Simulation summary

[r²SCAN+U] LaTiSiO5 (C2/c): energy above hull = 0.0 meV/atom, density = 4.91 g/cm³
[r²SCAN shifted to the HSE06 gap] K₂Rh₃S₄ (Fmmm): theoretical onset above band gap = 0.59 eV, onset of direct absorption at 10 per μm = 2.39 eV, direct absorption at 589 nm = 4.3 per μm, efficiency of an ideal solar cell 0.5 μm thick by direct absorption = 15.8 %
[r²SCAN+rVV10] B (011̄2) grown on LiZnN (110), fit 2: work of separation = 2.81 J/m², shortest distance across = 1.47 Å, interface dipole = 2.02 eV
[r2SCAN] Ti₅Si₄ (Pnma), (100) surface plane, Si-terminated, with Ti₃Si₂ beneath: surface energy = 2.30 J/m²
[HSE06] Ni2Sc2O7 (Fd-3m), Sc vacancy (remark: further charges may be stable): transition level above valence band (-2/-3) = 1.18 eV, transition level below conduction band (-2/-3) = 0.82 eV
[r2SCAN] K₂Sr₂UO₆ (C2/m): distance to the next valence band = 0.00 eV
[r²SCAN with spin–orbit coupling] Ba₃Sc₂O₅F₂ (I4/mmm), holes in the valence band: Seebeck coefficient at 600 K (doping 1e+18 per cm³) = 717 μV/K, Seebeck coefficient at 600 K (doping 1e+19 per cm³) = 519 μV/K, Seebeck coefficient at 600 K (doping 1e+20 per cm³) = 322 μV/K, Seebeck coefficient at 600 K (doping 1e+21 per cm³) = 140 μV/K
[r2SCAN] Li₂CaGeO₄ (I4̄2m): bulk modulus = 93 GPa